Calculated properties

formula & symmetry & functional & result \\
\hline
BaSnGe & P63/mmc & DFT (r2SCAN) & electric field gradient V$_{zz}$ at Sn -11.5 ×10²¹ V/m²; electric field gradient asymmetry η at the tin nucleus 0.00; electric field gradient V$_{zz}$ at Ge -4.27 ×10²¹ V/m²; electric field gradient asymmetry η at the germanium nucleus 0.00; Ge NQCC (absolute value) 20.2 MHz; highest ν$_{NQR}$(Ge) 3.37 MHz \\
ReYSr$_{2}$O$_{6}$ & P2$_{1}$/c, No. 14 & DFT (r2SCAN) & electric field gradient V$_{zz}$ at Sr -3.86 ×10²¹ V/m²; electric field gradient asymmetry η at the strontium nucleus 0.66; Sr NQCC (absolute value) 28.5 MHz; highest ν$_{NQR}$(Sr) 4.58 MHz; electric field gradient V$_{zz}$ at Y -4.38 ×10²¹ V/m²; electric field gradient asymmetry η at the yttrium nucleus 0.32 \\
Y$_{8}$CAs$_{3}$S$_{3}$ & R$\bar{3}$m, No. 166 & DFT (r2SCAN) & electric field gradient V$_{zz}$ at S -1.10 ×10²¹ V/m²; electric field gradient asymmetry η at the sulfur nucleus 0.24; S NQCC (absolute value) 1.85 MHz; highest ν$_{NQR}$(S) 0.934 MHz \\
K2TlRh3F12 & R-3m & DFT (r2SCAN) & electric field gradient V$_{zz}$ at Rh -12.4 ×10²¹ V/m²; electric field gradient asymmetry η at the rhodium nucleus 0.06 \\